tetragonal Hf3SnO8 (P-4m2) by r2SCAN -> volume of the conventional unit cell (12 atoms) 132.7 Å³
orthorhombic AuCu2Sn (Pmmn) by PBEsol -> volume of the conventional unit cell 123.4 Å³, number of formula units Z 2
tetragonal La2CoO4 (I4/mmm) by SevenNet-l3i5 (machine-learned potential) -> volume of the conventional unit cell 194.5 Å³, number of formula units Z 2
tetragonal PbHg4Se4Te (I-4m2) by HISS -> volume of the conventional unit cell (Z = 2) 639.0 Å³
monoclinic Cs2Rb3AtO6 (C2/m) by r2SCAN -> volume of the conventional unit cell 517.2 Å³, number of atoms in the cell 24
tetragonal Sc2InGaN4 (P4mm) by PBEsol -> volume of the conventional unit cell (8 atoms) 89.15 Å³, volume per atom 11.14 Å³
SrTi2SnO6 (R32) by SevenNet-l3i5 (machine-learned potential) -> volume of the conventional unit cell (hexagonal axes) 367.0 Å³, number of formula units Z 3
orthorhombic CsErZnSe3 (Cmcm) by optB86b-vdW -> volume of the conventional unit cell (24 atoms) 698.4 Å³, volume per atom 29.10 Å³
monoclinic Hf2ZrS6 (C2/m) by PET-OMat-S+D3(BJ) (machine-learned potential) -> volume of the conventional unit cell 388.9 Å³, number of atoms in the cell 18, volume per atom 21.60 Å³
MgNi2Ga (Fm-3m) by r2SCAN+rVV10 -> volume of the conventional unit cell 198.2 Å³, number of atoms in the cell 16, volume per atom 12.39 Å³
orthorhombic DyRuB4 (Cmmm) by PBE -> volume of the conventional unit cell (Z = 4) 243.8 Å³
rhombohedral Ga3B4As7 (R3m) by PBEsol -> volume of the conventional unit cell (hexagonal axes) 723.5 Å³, number of atoms in the cell 42
HfTi2N3 (I4/mmm) by PET-OMAD-S (machine-learned potential) -> volume of the conventional unit cell (12 atoms) 121.4 Å³, volume per atom 10.11 Å³
tetragonal BeS (P42/mnm) by r2SCAN -> volume of the conventional unit cell 121.1 Å³, number of formula units Z 4, volume per atom 15.13 Å³
orthorhombic perovskite LaYO3 by HSE06 -> volume of the conventional unit cell 303.6 Å³, number of formula units Z 4
orthorhombic La2Fe2CoPtB4 (C222) by BEEF-vdW -> volume of the conventional unit cell 284.2 Å³, number of formula units Z 2
MnS2 (R-3m) by rVV10 -> volume of the conventional unit cell (hexagonal axes, Z = 3) 168.2 Å³
orthorhombic ScTaNi2P2 (Pmn21) by r2SCAN -> volume of the conventional unit cell 157.9 Å³, number of atoms in the cell 12
cubic In2GaO4 (Fd-3m) by r2SCAN -> volume of the conventional unit cell 726.3 Å³, number of atoms in the cell 56
GaVCGe (R3m) by PBEsol (remark: doubtful) -> volume of the conventional unit cell (hexagonal axes) 181.7 Å³, number of formula units Z 3
tetragonal K2TiAt2I4 (P4/mnc) by r2SCAN+rVV10 -> volume of the conventional unit cell 706.7 Å³, number of formula units Z 2, volume per atom 39.26 Å³
VCuAs (P4/nmm) by PET-MAD-S 1.6 (machine-learned potential) -> volume of the conventional unit cell (6 atoms) 85.31 Å³
orthorhombic BaFe2Se3 (Pnma) by r2SCAN+rVV10 -> volume of the conventional unit cell (Z = 4) 593.8 Å³
Tl3In3TeS2 (P31m) by r2SCAN+rVV10 -> volume of the conventional unit cell (Z = 1) 258.5 Å³, volume per atom 28.72 Å³
tetragonal ordered Cs0.5K0.5F (P4/mmm) by PBEsol -> volume of the conventional unit cell 92.99 Å³, number of atoms in the cell 4
monoclinic AuSn2Bi3 (Cc) by HISS -> volume of the conventional unit cell (Z = 4) 873.3 Å³
trigonal BAl2As3 (P3m1) by PBEsol -> volume of the conventional unit cell (6 atoms) 118.9 Å³
monoclinic In5GaP4Sb2 (Cm) by MACE-MPA-0 (machine-learned potential) -> volume of the conventional unit cell 682.9 Å³, number of formula units Z 2
cubic K2TaNbO6 (Fm-3m) by r2SCAN -> volume of the conventional unit cell 510.7 Å³, number of formula units Z 4
KNaF2 (R-3m) by PBE+D3(BJ) -> volume of the conventional unit cell (hexagonal axes) 186.7 Å³, number of atoms in the cell 12
RbRuS2 (C2/c) by r2SCAN -> volume of the conventional unit cell (16 atoms) 419.5 Å³, volume per atom 26.22 Å³
TiGe (R-3m) by r2SCAN -> volume of the conventional unit cell (hexagonal axes, Z = 3) 97.01 Å³